Computed values

Li2MgBr4 (Cmmm), +1.6% uniaxial strain along [010] / HSE06 hybrid DFT / d_max from Br to its first coordination shell 2.807 Å / mean strain normal to the load axis -0.426 %